Simulation summary

Sr<sub>2</sub>Ca<sub>2</sub>Bi<sub>2</sub>O (space group I4/mmm) (gap: own, wavelength: 248, period: 100, width: 30, height: 150) was studied in r2SCAN with the gap of VASP's r2SCAN, with independent particles, where its n<sub>film</sub>(248 nm) equals 2.16 and its thin-film extinction coefficient (k) at λ = 248 nm equals 1.98.